Calculated properties

MgCdS2 [Pna21] by r2SCAN+rVV10 → total magnetic moment per formula unit 0.00 μB
NaAgSiF6 [P212121] by DFT (r2SCAN) → magnetic moment 0.00 μB/formula unit
LiVO2 [C2/m] by DFT (r2SCAN) → net moment 0.00 μB per formula unit
CoMnO2 [R-3m] by r2SCAN+U → total magnetic moment per formula unit 0.00 μB
CsCu4As2 [P63/mmc] by r2SCAN+rVV10 → net moment 0.00 μB/formula unit
diiron silicide [P-3m1] by DFT (PBE) (remark: other calculations of this phase find no net moment) → magnetic moment 2.02 μB/formula unit
lead uranate [Pbcm] by r2SCAN+rVV10 → total spin moment per formula unit 0.00 μB
beta-Zr2N2S by DFT (PBE) → magnetic moment 0.00 μB/formula unit